Simulation summary

Compound; Symmetry; System; Theory; Result
ScTiAg4Al2; P4/mmm; -; PET-OMat-S (machine-learned potential); formation energy -0.22 eV/atom
RaPb3Se4; Cmmm; -; r²SCAN+rVV10; "energy above hull 35 meV/atom; cohesive energy 3.75 eV/atom; density 7.67 g/cm³; formation energy with spin-orbit coupling -0.946 eV/atom"
Sr3Cu9Si2; Immm; -; r²SCAN; "permittivity at 633 nm (ε1) -6.0; permittivity at 633 nm (ε2) 13"
Fe2NiPdN; P4/mmm; (100) facet, FeNiN-terminated, with FePd beneath; r²SCAN; work function 4.48 eV
Sr3TbRhO6; R-3c; -; r²SCAN; "mean Bader basin volume (Sr) 16.2 Å³; mean Bader basin volume (Tb) 14.4 Å³; mean Bader basin volume (Rh) 11.5 Å³; mean Bader basin volume (O) 13.7 Å³"
Sr6Ru3O14; P3; neutral O vacancy; r²SCAN; change of the net moment by a vacancy 0.00 μB
Be2Zn7As6; P21; temperature: 300; Boltzmann equation in the hybrid HSE06; "mean lattice thermal conductivity at 300 K by the Boltzmann equation in HSE06 2.12 W/(m K); lattice thermal conductivity in its worst direction at 300 K by the Boltzmann equation in HSE06 2.09 W/(m K); ratio of the best direction's lattice thermal conductivity to the worst's at 300 K by the Boltzmann equation in HSE06 1.02; mean width of the phonons, as a share of their frequency, in HSE06 at 300 K 4.0 %; share of the lattice thermal conductivity that is tunnelling between modes in HSE06 at 300 K 15 %"
ErMn2Si2; I4/mmm; -; r²SCAN; "absorption of a small sphere in water (400 to 700 nm) 15 μm²/μm³; absorption of a small sphere in water (700 to 1350 nm) 5.2 μm²/μm³"